Computed values

| compound | method | remark | result |
|---|---|---|---|
| LiZn(100) [Fd-3m]/Pt2Si(100) [I4/mmm] | r2SCAN+rVV10 | - | interfacial work of separation 2.71 J/m2; closest atomic contact across the interface 2.36 Å; Φ(film) − Φ(substrate) -1.98 eV |
| CuZn(110)/HfSi(210) | r2SCAN+rVV10 | - | interfacial work of separation 2.57 J/m2; adhesion work (no more than twice the surface energy of the metal) 2.57 J/m2; contact angle θ 54 °; vertical distance across the interface 1.83 Å |
| F-43m GaSb(110) on Fm-3m RbI(100), fit 2 | r2SCAN+rVV10 | - | interfacial work of separation 0.173 J/m2; closest atomic contact across the interface 2.88 Å; interface dipole potential 0.725 eV |
| ScAl3(100) [Pm-3m]/HfSe3(001) [P21/m] | r2SCAN+rVV10 | this method failed a lab check: work of separation | interfacial work of separation 1.14 J/m2 |
| Pnma Sb2Se3(100) on Ia-3 La2O3(110) | r2SCAN+rVV10 | - | interfacial work of separation 0.61 J/m2; closest atomic contact across the interface 1.99 Å; interface dipole potential 1.92 eV |
| TiIr3(110) [Pm-3m]/HgCdTe2(100) [P-4m2] [zincblende (110)] | r2SCAN+rVV10 | this method failed a lab check: work of separation | interfacial work of separation 2.17 J/m2 |
| C2/m Ga4GeO8(001) on I-42d CuInTe2(110) | r2SCAN+rVV10 | - | interfacial work of separation 0.91 J/m2; closest atomic contact across the interface 2.03 Å; interface dipole potential 0.77 eV |
| P-4m2 AlGaAs2(100) [zincblende (110)] on Cmce BaB2Se6(001) | r2SCAN+rVV10 | - | interfacial work of separation 0.41 J/m2; closest atomic contact across the interface 2.36 Å; interface dipole potential -0.82 eV |
| P-6m2 NbN(10-12) on Fm-3m MgO(100), fit 2 | r2SCAN+rVV10 | this method failed a lab check: work of separation | interfacial work of separation 1.80 J/m2 |
| ScTaO4(010) [P2/c]/InGaZnO4(11-20) [R3m] | r2SCAN+rVV10 | - | interfacial work of separation 1.17 J/m2; closest atomic contact across the interface 2.01 Å; interface dipole potential 0.201 eV |
| Au(001)/TaB(101) | r2SCAN+rVV10 | - | interfacial work of separation 3.09 J/m2; adhesion work (no more than twice the surface energy of the metal) 2.79 J/m2; contact angle θ 0 °; vertical distance across the interface 1.74 Å |
| GeTe(110) [Fm-3m]/Sr3P2O8(01-12) [R-3m] | r2SCAN+rVV10 | - | interfacial work of separation 0.436 J/m2; closest atomic contact across the interface 1.97 Å; interface dipole potential 1.31 eV |
| Ag(111) [Fm-3m]/Mg2V2O7(010) [P-1] | r2SCAN+rVV10 | this method failed a lab check: work of separation | interfacial work of separation 0.530 J/m2 |
| V2C(111) [Pbcn]/Cu(100) [Fm-3m], lattice match 4 | r2SCAN+rVV10 | - | interfacial work of separation 3.49 J/m2; closest atomic contact across the interface 2.08 Å; Φ(film) − Φ(substrate) -0.827 eV |
| NbO(100) [Pm-3m]/WC(10-11) [P-6m2], lattice match 4 | r2SCAN+rVV10 | - | interfacial work of separation 4.48 J/m2; closest atomic contact across the interface 2.25 Å; Φ(film) − Φ(substrate) -1.09 eV |
| YMg(110) [Pm-3m]/Y2O3(110) [Ia-3] | r2SCAN+rVV10 | this method failed a lab check: work of separation | interfacial work of separation 1.92 J/m2 |